Calculated properties

Formula  Symmetry  Method  Result
Nb4VCrC2N4  Cm, No. 8  r2SCAN+SOC  unit cell volume (24 atoms) 245.7 Å³
Be3CrO6  P-421m, No. 113  r2SCAN+rVV10  volume of the conventional unit cell (Z = 2) 179.6 Å³
Mg2Sc2Ir4B  I4/mmm, No. 139  r²SCAN  volume of the conventional unit cell (18 atoms) 272.9 Å³
InSn2Te2I  Cmcm  r2SCAN+rVV10  cell volume (Z = 4) 794.2 Å³
VSnS4  C2/m  rVV10  cell volume (Z = 2) 250.6 Å³
Rb2PdBr3I  Amm2  LAK  cell volume V (Z = 2) 546.4 Å³
Hf4VSSe9  P3m1, No. 156  r2SCAN+D3(BJ)-ATM  volume of the unit cell 363.0 Å³; number of formula units Z 1
BaSr2TiO5  Immm, No. 71  r²SCAN  cell volume V 272.5 Å³; number of formula units Z 2; volume per atom 15.14 Å³